r2SCAN run on ZnSnO₂ [C2/m] finished: average phonon frequency of the Zn atoms = 177 cm⁻¹, average phonon frequency of the Sn atoms = 128 cm⁻¹, average phonon frequency of the O atoms = 392 cm⁻¹
r²SCAN+rVV10 run on pyrite-type MnTe₂ finished: arithmetic mean of the phonon frequencies = 112 cm⁻¹, Debye temp. (from avg. phonon frequency) = 215 K, largest phonon band gap = 29 cm⁻¹, ZPVE = 20.8 meV per atom, cv at 298 K = 0.235 J/g·K
r2SCAN run on BaP₄O₁₁ [P2₁/c] finished: average phonon frequency of the Ba atoms = 99 cm⁻¹, average phonon frequency of the P atoms = 632 cm⁻¹, average phonon frequency of the O atoms = 520 cm⁻¹
r²SCAN+U run on MnSeO₄ [Pnma] finished: average phonon frequency of the Mn atoms = 173 cm⁻¹, average phonon frequency of the Se atoms = 338 cm⁻¹, average phonon frequency of the O atoms = 441 cm⁻¹
r²SCAN+rVV10 run on C₁₀H₁₂O₁₄Y₂ [P1̄] finished: average phonon frequency of the Y atoms = 184 cm⁻¹, average phonon frequency of the H atoms = 1669 cm⁻¹, average phonon frequency of the C atoms = 922 cm⁻¹, average phonon frequency of the O atoms = 487 cm⁻¹
r2SCAN run on RbNdW₂O₈ [C2/c] finished: average phonon frequency of the Rb atoms = 91 cm⁻¹, average phonon frequency of the Nd atoms = 142 cm⁻¹, average phonon frequency of the W atoms = 201 cm⁻¹, average phonon frequency of the O atoms = 460 cm⁻¹